r2SCAN predicts that BaGeO4Sr (P212121) has a 2p orbital population per O atom (occupied states) of 5.2 and an O 2p-band center vs. VBM (occupied states) of -1.42 eV.
r2SCAN predicts that Cu4In9Y11 (Cmmm) has a 5p orbital population per In atom (occupied states) of 2.4 and a centre of gravity of the occupied In 5p states with respect to the Fermi energy of -2.21 eV.
r2SCAN predicts that AuLa3 (Pnma) has a 5d orbital population per La atom (occupied states) of 2.2, a centre of gravity of the occupied La 5d states with respect to the Fermi energy of -1.18 eV, a 4f orbital population per La atom (occupied states) of 0.1, a centre of gravity of the occupied La 4f states with respect to the Fermi energy of -1.26 eV, a 5d orbital population per Au atom (occupied states) of 9.4 and a centre of gravity of the occupied Au 5d states with respect to the Fermi energy of -5.15 eV.
r2SCAN+rVV10 gives C11H15N3O5 (P21) a 2p orbital population per N atom (occupied states) of 3.1 and a N 2p-band center vs. VBM (occupied states) of -3.79 eV.
r2SCAN+U gives AuCu2F6 (C2/c) a 3d orbital population per Cu atom (occupied states) of 9.1, a Cu 3d-band center vs. VBM (occupied states) of -4.00 eV, a 5d orbital population per Au atom (occupied states) of 9.1, an Au 5d-band center vs. VBM (occupied states) of -2.36 eV, a 2p orbital population per F atom (occupied states) of 5.7 and a F 2p-band center vs. VBM (occupied states) of -4.22 eV.
r2SCAN gives Zr3PdAl3Si2 (P-62m) a 4d orbital population per Zr atom (occupied states) of 3.2, a centre of gravity of the occupied Zr 4d states with respect to the Fermi energy of -2.44 eV, a 4d orbital population per Pd atom (occupied states) of 9.3, a centre of gravity of the occupied Pd 4d states with respect to the Fermi energy of -4.66 eV, a 3p orbital population per Al atom (occupied states) of 2.2 and a centre of gravity of the occupied Al 3p states with respect to the Fermi energy of -3.94 eV.
r2SCAN predicts that TiIr6Al5 (Immm) has a 3d orbital population per Ti atom (occupied states) of 2.8, a centre of gravity of the occupied Ti 3d states with respect to the Fermi energy of -3.76 eV, a 5d orbital population per Ir atom (occupied states) of 8.1, a centre of gravity of the occupied Ir 5d states with respect to the Fermi energy of -3.92 eV, a 3p orbital population per Al atom (occupied states) of 2.2 and a centre of gravity of the occupied Al 3p states with respect to the Fermi energy of -5.33 eV.
r2SCAN predicts that Ca6MgIn5 (Cmmm) has a 5s orbital population per In atom (occupied states) of 1.6, a centre of gravity of the occupied In 5s states with respect to the Fermi energy of -5.24 eV, a 5p orbital population per In atom (occupied states) of 2.9 and a centre of gravity of the occupied In 5p states with respect to the Fermi energy of -1.45 eV.
r2SCAN+U predicts that PbNiF6 (R-3) has a 6s orbital population per Pb atom (occupied states) of 0.8, a Pb 6s-band center vs. VBM (occupied states) of -7.27 eV, a 6p orbital population per Pb atom (occupied states) of 0.6, a Pb 6p-band center vs. VBM (occupied states) of -3.97 eV, a 3d orbital population per Ni atom (occupied states) of 8.1 and a Ni 3d-band center vs. VBM (occupied states) of -1.38 eV.
r2SCAN+rVV10 predicts that Cs2Pb3HgBr8 (R3m) has a 5p orbital population per Cs atom (occupied states) of 6.0, a Cs 5p-band center vs. VBM (occupied states) of -7.75 eV, a 6s orbital population per Pb atom (occupied states) of 2.0, a Pb 6s-band center vs. VBM (occupied states) of -6.72 eV, a 6p orbital population per Pb atom (occupied states) of 1.4 and a 5d orbital population per Hg atom (occupied states) of 10.
r2SCAN gives BiInLa6 (P4/mmm) a 5d orbital population per La atom (occupied states) of 2.3, a centre of gravity of the occupied La 5d states with respect to the Fermi energy of -1.17 eV, a 4f orbital population per La atom (occupied states) of 0.1, a centre of gravity of the occupied La 4f states with respect to the Fermi energy of -0.84 eV, a 5s orbital population per In atom (occupied states) of 1.2 and a centre of gravity of the occupied In 5s states with respect to the Fermi energy of -5.24 eV.
r2SCAN predicts that Ir4La2MnP3 (P-4m2) has a 5d orbital population per Ir atom (occupied states) of 7.9, a centre of gravity of the occupied Ir 5d states with respect to the Fermi energy of -3.62 eV, a 3p orbital population per P atom (occupied states) of 3.5 and a centre of gravity of the occupied P 3p states with respect to the Fermi energy of -5.27 eV.